Formula & Symmetry & Case & Functional & Remark & Result \\
\hline
C₅H₁₃Cl₃N₂Zn & P2₁ & - & r2SCAN+rVV10 & - & hole mass along the b-axis 3.8 m₀; m* of holes at 20° from the a-axis 14 m₀; effective mass of holes at an angle of 5° to [101] 22 m₀ \\
CrN₂ & P6̄m2 & holes & r2SCAN + SOC & The undoped crystal's own electrons and holes change the coefficient by 10 μV/K or more up to 10¹⁸ per cm³ at 600 K and up to 10¹⁹ at 900 K, and the second set's often at heavier doping and lower temperature too. Those values hang on the gap, and on giving electrons and holes the same relaxation time. r2SCAN usually makes a gap too narrow. HSE06 gives these bands a gap of 0.47 eV & S at carrier concentration 1e+18 cm⁻³ and T = 600 K 446 uV/K; S at carrier concentration 1e+19 cm⁻³ and T = 600 K 382 uV/K; S at carrier concentration 1e+20 cm⁻³ and T = 600 K 202 uV/K; S at carrier concentration 1e+21 cm⁻³ and T = 600 K 78 uV/K \\
O₉Pu₃Rb & P1̄ & - & r2SCAN+U & - & mean Bader basin volume V_Bader of Rb 32.4 Å3; mean Bader basin volume V_Bader of Pu 14.8 Å3; mean Bader basin volume V_Bader of O 17.2 Å3 \\
NbO₆SnTa & Cm & +1% (001) biaxial strain & DFT-HSE06 & - & volume per atom 15.1 Å³ per atom \\
BaMgO₈S₂ & R3̄ & - & DFT-r2SCAN & - & Pugh's ductility index (B/G) 1.54; longitudinal speed of sound 5.29 km s⁻¹; sound velocity vT (shear mode) 3.12 km s⁻¹; Debye sound velocity vD 3.45 km s⁻¹; Debye temperature 441 K; glass limit of κ_lat 1.2 W/m-K \\
N₂W & Fd3̄m & - & DFT-r2SCAN & - & nearest-neighbour W–N distance 1.84 Å \\
N₈O₆P₆Sr₃ & P3̄ & interstitial hydrogen atom & DFT-HSE06 & - & (-/+) charge transition level above the VBM 2.90 eV; (-/+) charge transition level below the CBM 3.11 eV \\
GaLaO₈P₂ & P3̄ & - & DFT-r2SCAN & - & bulk modulus 75 GPa \\
Cs₃Np₃S₈Zr & R3̄m & - & r2SCAN+rVV10 & - & conduction-band density-of-states effective mass 0.25 m₀; electron effective density of states (Nc) at room temperature 3.1e+18 cm^-3; energy offset of the next same-spin conduction band 0.29 eV; separation between the spin-up and spin-down conduction band minima 0.33 eV; valence-band hole effective mass 1.1 m₀; valence band DOS mass 1.5 m₀ \\
Ca₂Ge₄Pt₃Sc & P4̄m2 & - & DFT-r2SCAN & - & interband part of Im ε(ω) at a photon energy of 3 eV 8.8; interband part of Im ε(ω) at a photon energy of 5 eV 7.0 \\
Ga₅In₃P₈ & Amm2 & neutral interstitial lithium atom, 32-atom host supercell & DFT-HSE06 & - & computed widest band gap in the vicinity of the Fermi level 1.906 eV; computed electronic gap between occupied and empty levels 0.000 eV \\
Pb(111) (Fm3̄m)/BAs(111)B (F4̄3m), lattice match 2 & - & - & r2SCAN+rVV10 & this method failed a lab check: work of separation & W_sep 1.24 J m⁻² \\